{"formula": "In3GaAl4P8", "sg": "Pm", "case": "neutral P vacancy (site 2 of 8), 32-atom cell, from the pure elements", "xc": "r2SCAN", "E_f [eV]": 4.09}
{"formula": "amorphous MgAl2O4", "case": "C on O's site", "xc": "HSE06", "remark": "this method missed its lab check; a learned potential made the glass; only 3 of 6 sites gave a value", "standard deviation of the vertical 0 → -1 trap level above the valence band edge, taken over sites [eV]": 0.18}
{"formula": "CsInHfF6", "sg": "P312", "xc": "r2SCAN", "mean Bader charge on cesium atoms [e]": 0.95, "mean Bader charge on indium atoms [e]": 0.95, "mean Bader charge on hafnium atoms [e]": 2.89, "mean Bader charge on fluorine atoms [e]": -0.80}
{"formula": "HgCdCl4", "sg": "C2/m", "xc": "r²SCAN+rVV10", "ΔE_hull [meV atom⁻¹]": 16, "cohesive energy E_c [eV atom⁻¹]": 2.34, "theoretical density [g/cm3]": 5.03, "energy of formation including the spin-orbit interaction [eV atom⁻¹]": -1.113}
{"formula": "CoCrO3", "sg": "R-3", "xc": "r²SCAN + SOC", "chromium orbital moment m_orb for S ∥ c [μ_B]": -0.018, "orbital moment per Cr atom (M ∥ a) [μ_B]": -0.020}
{"formula": "Mg2AgAu4In", "sg": "R-3m", "xc": "r2SCAN", "bare Drude plasma energy [eV]": 7.61, "smallest principal value of unscreened ħω_p [eV]": 7.20, "localised surface plasmon Q factor (−ε_1/ε_2) for 633 nm light": 1.1, "solar absorptivity of the opaque material [%]": 18, "visible transmittance T_vis at a film thickness of 10 nm [%]": 20, "width of the photon-energy range with hyperbolic dispersion [eV]": 0.00}
{"formula": "CaAl2Si2-type BaMg2As2", "sg": "P-3m1", "xc": "r2SCAN", "bulk modulus B [GPa]": 49}
{"formula": "inverse perovskite Sc3InN", "xc": "TM", "D(E) averaged from about 0.4 eV below to about 0.4 eV above E_F [states/eV per atom]": 0.472}
{"formula": "AgHg2AlSe4", "sg": "I-42m", "xc": "r²SCAN+rVV10", "m* of holes parallel to the (001) plane [m0]": 1.1, "hole mass parallel to the c-axis [m0]": 1.1}
{"formula": "Ni5Pd30B4", "sg": "I4/m", "xc": "PBEsol", "formation enthalpy [eV atom⁻¹]": -0.12}
{"formula": "NaCoSeS", "sg": "R3m", "xc": "r2SCAN", "electron DOS mass m_de [m0]": 1.7, "effective DOS N_c (T = 300 K) [cm^-3]": 5.6e+19, "ΔE to next CB [eV]": 1.10, "m_h [m0]": 4.6, "hole DOS effective mass [m0]": 9.9, "N_v at room temperature [cm^-3]": 7.9e+20}
{"formula": "Ni3Sn4(001) (C2/m)/Sc2S3(111) (Fddd) interface", "xc": "r²SCAN+rVV10", "shortest distance across the interface [angstrom]": 2.14, "interface dipole [eV]": -0.801}